copper sulfide (CuS2) [P-42_1m, no. 113] by r²SCAN+rVV10 => cell volume V 108.4 Å³, number of atoms in the cell 6
lead tin zirconium oxide (Pb2SnZrO6) [P4/mmm, no. 123] by SevenNet-l3i5 (machine-learned potential) => cell volume (Z = 1) 144.9 Å³
HgIn [R-3m] by DFT (PBEsol) => volume of the conventional unit cell (hexagonal axes) 146.3 Å³, number of atoms in the cell 6, volume per atom 24.38 Å³
Y5Rh2 [C2/c] by r2SCAN meta-GGA => volume of the conventional unit cell (Z = 4) 741.2 Å³